Computed values

| Compound | Symmetry | Functional | Result |
|---|---|---|---|
| Sr24B7N23 | P4mm, no. 99 | r2SCAN | unit cell volume (54 atoms) 982.8 Å³ |
| AlZnBaF7 | P21/c, no. 14 | r2SCAN | unit cell volume (40 atoms) 506.0 Å³ |
| zirconium(IV) selenide | P42/nmc, no. 137 | rVV10 | unit cell volume (Z = 2) 149.2 Å³; volume per atom 24.86 Å³ |
| InNb3 | Pm-3n, no. 223 | OFR2 | unit cell volume (Z = 2) 146.7 Å³ |